Computed values

crystal	space group	theory	result
BaPd3In2	P6/mmm	DFT-r2SCAN	occupation n_5p per Ba atom 5.9; occupied Ba 5p band center relative to the Fermi level -13.97 eV; occupation n_4d per Pd atom 9.4; occupied Pd 4d band center relative to the Fermi level -2.99 eV; occupation n_5s per In atom 1.2; occupied In 5s band center relative to the Fermi level -6.00 eV
K3Cr2Cl9	P6_3/m, no. 176	r²SCAN+U+rVV10	occupation n_3p per K atom 6.0; occupied K 3p band center relative to the valence band maximum -11.71 eV; occupation n_3d per Cr atom 4.5; occupied Cr 3d band center relative to the valence band maximum -2.00 eV; occupation n_3p per Cl atom 5.5; occupied Cl 3p band center relative to the valence band maximum -1.81 eV
Zr4SbAs2P	P-6m2, no. 187	DFT-r2SCAN	occupation n_4d per Zr atom 3.1; occupied Zr 4d band center relative to the Fermi level -2.96 eV; occupation n_5s per Sb atom 1.5; occupied Sb 5s band center relative to the Fermi level -9.90 eV; occupation n_5p per Sb atom 3.6; occupied Sb 5p band center relative to the Fermi level -3.13 eV
LaCu6Al5	Fddd	DFT-r2SCAN	occupation n_3p per Al atom 2.5; occupied Al 3p band center relative to the Fermi level -3.67 eV
Li4AlNbO6	C2	DFT-r2SCAN	occupation n_3p per Al atom 0.6; occupied Al 3p band center relative to the valence band maximum -3.53 eV; occupation n_4d per Nb atom 2.6; occupied Nb 4d band center relative to the valence band maximum -3.56 eV; occupation n_2p per O atom 5.1; occupied O 2p band center relative to the valence band maximum -1.89 eV
Ba2PdCu3Ge4	P-4m2, no. 115	DFT-r2SCAN	occupation n_4s per Ge atom 1.6; occupied Ge 4s band center relative to the Fermi level -8.27 eV; occupation n_4p per Ge atom 3.3; occupied Ge 4p band center relative to the Fermi level -2.59 eV
LaNi5Ge3	Cmcm	DFT-r2SCAN	occupation n_4s per Ge atom 1.4; occupied Ge 4s band center relative to the Fermi level -9.45 eV; occupation n_4p per Ge atom 3.1; occupied Ge 4p band center relative to the Fermi level -3.81 eV
Ti4Nb2C3As3	C2/c	DFT-r2SCAN	occupation n_3d per Ti atom 2.8; occupied Ti 3d band center relative to the Fermi level -2.60 eV; occupation n_4d per Nb atom 4.1; occupation n_2p per C atom 3.3; occupied C 2p band center relative to the Fermi level -3.63 eV; occupation n_4s per As atom 1.6
MgAgAuAl	F-43m, no. 216	DFT-r2SCAN	occupation n_4d per Ag atom 9.8; occupied Ag 4d band center relative to the Fermi level -5.91 eV; occupation n_5d per Au atom 9.7; occupied Au 5d band center relative to the Fermi level -5.64 eV; occupation n_3p per Al atom 3.0; occupied Al 3p band center relative to the Fermi level -3.72 eV
Y4SiSbSe2	P2/m, no. 10	r²SCAN+rVV10	occupation n_4d per Y atom 2.0; occupied Y 4d band center relative to the Fermi level -3.21 eV; occupation n_3p per Si atom 3.3; occupied Si 3p band center relative to the Fermi level -1.87 eV; occupation n_5s per Sb atom 1.5; occupied Sb 5s band center relative to the Fermi level -9.85 eV
La2MnRh3Sn4	P-4m2, no. 115	DFT-r2SCAN	occupation n_4d per Rh atom 8.5; occupied Rh 4d band center relative to the Fermi level -2.25 eV; occupation n_5s per Sn atom 1.3; occupied Sn 5s band center relative to the Fermi level -7.76 eV; occupation n_5p per Sn atom 2.8; occupied Sn 5p band center relative to the Fermi level -2.82 eV
La2Au3Ga4Ge	P-4m2, no. 115	DFT-r2SCAN	occupation n_4p per Ge atom 2.7; occupied Ge 4p band center relative to the Fermi level -3.67 eV